Simulation summary

Sr₁₆Rh₈Ta₇SbO₄₈ (#87), (101)-oriented surface by DFT-r2SCAN (remark: may be polar) => E_surf 1.7 J/m2
AlTiTaO₆ (#102), (110)-oriented surface by DFT-r2SCAN => E_surf 0.9 J/m2
CoZn3 (Pm-3m), (221) surface by r2SCAN+rVV10 => E_surf 1.5 J/m2
Bi3ScS6 (P21/m), (201) surface by DFT-r2SCAN => E_surf 0.3 J/m2
Fr₂SrCdAt₆ (#164), (101̄0)-oriented surface by r2SCAN+rVV10 => E_surf 0.1 J/m2
YRhSi (#62), (101)-oriented surface by DFT-r2SCAN => E_surf 1.2 J/m2
HgGa2O4 (Fd-3m), (100) surface by DFT-r2SCAN (remark: may be polar) => E_surf 1.2 J/m2
Sr2Pb (Pnma), (001) surface by DFT-r2SCAN => E_surf 0.6 J/m2
CrGeO4 (I41md), (110) surface, 4.4 Å film by DFT-PBEsol => E_surf 1.1 J/m2
Ga₂Se₅ (#58), (100)-oriented surface by DFT-r2SCAN (remark: perhaps lowered by a distortion) => E_surf 0.2 J/m2
Sr3SnS4 (Pmmm), (021) surface by DFT-r2SCAN => E_surf 0.5 J/m2
Bi2Sb2Te3Se3 (R3m), (10-17) surface by r2SCAN+rVV10 => E_surf 0.5 J/m2
BaMg2F6 (Pnma), (211) surface by DFT-r2SCAN => E_surf 0.7 J/m2
sulvanite-type Cu₃VTe₄ (#215), (111)-oriented surface by DFT-r2SCAN (remark: may be polar) => E_surf 0.5 J/m2
Te (P3121), (0001) surface, 9.9 Å film by DFT-r2SCAN => E_surf 0.4 J/m2
BaPdGe₂ (#63), (110)-oriented surface by DFT-r2SCAN => E_surf 0.7 J/m2
GdCdSn (P63/mmc), (10-13) surface by DFT-r2SCAN => E_surf 1.0 J/m2
LuPd2Si (Pnma), (100) surface, 10.7 Å film by r2SCAN+D3(BJ)-ATM (remark: doubtful: it includes the strain energy of another functional's geometry) => E_surf 2.0 J/m2
BaSrAs (#166), (0001)-oriented surface, another cut by r2SCAN+rVV10 => E_surf 0.3 J/m2
Hf(SeO₃)₂ (#148), (0001)-oriented surface by r2SCAN+rVV10 => E_surf 0.1 J/m2
Ni₄Ta₂O₉ (#165), (101̄1)-oriented surface by r2SCAN+U => E_surf 1.3 J/m2
YRuSn₃ (#107), (100)-oriented surface, 7.0 Å film by DFT-HSE06 (remark: doubtful: it includes the strain energy of another functional's geometry) => E_surf 0.9 J/m2
Ba4SbAsO (I4mm), (110) surface by r2SCAN+rVV10 (remark: may be polar) => E_surf 1.0 J/m2
Mg₅Sb (#65), (100)-oriented surface, 6.6 Å film by DFT-HSE06 (remark: doubtful: it includes the strain energy of another functional's geometry) => E_surf 0.6 J/m2
Ti₂ReHg (#123), (001)-oriented surface by r2SCAN+rVV10 => E_surf 1.7 J/m2
Hf₂MnRh (#123), (110)-oriented surface, 6.7 Å film by DFT-PBEsol => E_surf 2.4 J/m2
NaCl (#194), (0001)-oriented surface by DFT-r2SCAN => E_surf 0.2 J/m2 [lab value: NaCl (Fm-3m): surface energy 0.3 J/m² (single crystal)]
Nb₄V₂Mo₃ (#164), (101̄0)-oriented surface, 7.8 Å film by DFT-PBEsol => E_surf 3.0 J/m2
BaIn2Sn2Sb2 (R-3m), (01-18) surface by DFT-r2SCAN => E_surf 0.5 J/m2
CuZn₂ScO₄ (#164), (112̄1)-oriented surface by DFT-r2SCAN => E_surf 1.3 J/m2
Nb₃SbTe₃ (#176), (101̄0)-oriented surface by r2SCAN+rVV10 => E_surf 0.8 J/m2
Th₃Si₂ (#127), (211)-oriented surface by DFT-r2SCAN => E_surf 1.4 J/m2